## Ruddlesden-Popper Ba2SnO4 (I4/mmm), +0.8% uniaxial strain along [001]
PET-OMat-S (machine-learned potential) results
directionally averaged lattice thermal conductivity κL at 300 K: 3.778 W m-1 K-1
κL (⊥ c, 300 K): 4.453 W m-1 K-1
lattice thermal conductivity parallel to c (300 K): 2.426 W m-1 K-1
average κL at 300 K (isotopically pure): 3.791 W m-1 K-1

## hexagonal RbCaIrH6 (P63mc)
evGW0 results
calculated band gap: 6.12 eV

## cubic cesium hexachlorogermanate (Fm-3m)
HSE results
calculated band gap: 3.57 eV

## hexagonal titanium monotelluride (P-6m2)
r2SCAN+rVV10 results
crystallographic density Dx: 6.92 g/cc
decomposition energy ΔEd (compound minus competing phases): 82 meV/atom
cohesive energy: 4.42 eV atom⁻¹
D(EF): 0.24 per eV per atom

## tetragonal LiBeBr3 (P42/mnm)
r2SCAN+rVV10 results
minimum optical vibrational frequency: 31 cm⁻¹
maximum phonon frequency ω_max at Γ (with NAC): 547 cm⁻¹
combined spectral width of the hyperbolic regions: 131 cm⁻¹
lowest polar phonon frequency: 34 cm⁻¹

## TiTa2Re (Fm-3m)
r²SCAN results
ΔHf: -0.26 eV atom⁻¹

## orthorhombic SnBrCl (Pnma)
r2SCAN+rVV10 results
crystallographic density Dx: 4.72 g/cc
decomposition energy ΔEd (compound minus competing phases): 8 meV/atom
cohesive energy: 3.12 eV atom⁻¹

## cubic iron dioxide (Pa-3)
r2SCAN+U results
crystallographic density Dx: 5.02 g/cc
decomposition energy ΔEd (compound minus competing phases): 328 meV/atom

## tetragonal strontium disulfide (I4/mcm)
r²SCAN results
CBM effective mass: 0.59 m_0

## monoclinic Al4Ga3BN8 (Pm)
PET-OMat-S (machine-learned potential) results
lowest zone-centre optic mode frequency (negative when imaginary): -312.2 cm⁻¹

## cubic Pd2CuSb (Fm-3m)
GGA-PBE results
total magnetic moment per atom: 0.00 μB per atom

## δ-Al3Ni2 (P-3m1), at 4 GPa
PET-MAD-S 1.6 (machine-learned potential) results
volume per atom: 13.2 A^3/atom